Calculated properties

ZrNiSn half-Heusler by PBEsol => bulk modulus K 135 GPa
PdGa2 (space group Fm-3m, #225) by r2SCAN, from the optical spectrum => ħω_p (Drude) 8.66 eV
ordered Zr0.2Ti0.8N (space group C2/m, #12), neutral N vacancy (next to 6 Ti), 30-atom supercell by r2SCAN+D3(BJ) => near-Fermi-level density of states (DOS, window half-width ≈ 0.4 eV) 0.422 states/eV per atom
CdAlF5 (space group Immm) by r2SCAN+rVV10 => wavenumber of the lowest optical phonon at the Γ point -45 cm⁻¹, maximum phonon frequency ω_max at Γ (with NAC) 790 cm⁻¹